DFT results

When Ir<sub>3</sub>ZrB<sub>2</sub> (P6/mmm) is calculated with r2SCAN, the unit cell volume is 77.52 Å³ and the number of formula units Z is 1. We ran HSE06 on Hg<sub>4</sub>MgSTe<sub>4</sub> (I-4m2) and found that its volume of the unit cell is 660.0 Å³ and its number of formula units Z is 2. We ran r2SCAN on Zr<sub>14</sub>HfSc (Amm2) and found that its cell volume V is 745.3 Å³ and its number of formula units Z is 2. When FeCdTlCl<sub>5</sub> (C2/c) is calculated with r2SCAN+U+rVV10, the volume of the conventional unit cell is 866.6 Å³ and the number of atoms in the cell is 32. We ran r2SCAN on Ir<sub>4</sub>Pb<sub>4</sub>O<sub>13</sub> (F-43m) and found that its cell volume is 1080 Å³ and its number of formula units Z is 4. When Cs2Na3LiF6 (C2) is calculated with LDA, the unit-cell volume is 358.9 Å³, the number of atoms in the cell is 24 and the volume per atom is 14.95 Å³. When Y2TaNbO8 (P-4m2) is calculated with PET-MAD-S 1.6 (machine-learned potential), the cell volume is 176.3 Å³ and the number of formula units Z is 1. We ran ωB97X on rhombohedral perovskite potassium niobate and found that its cell volume (hexagonal axes, 15 atoms) is 198.2 Å³.